Calculated properties

- IrPdO4 in Cmmm, +2.25% biaxial strain in the (001) plane: DFT-r2SCAN d_max from Pd to its first coordination shell 2.049 Å, (001) out-of-plane strain -1.627 %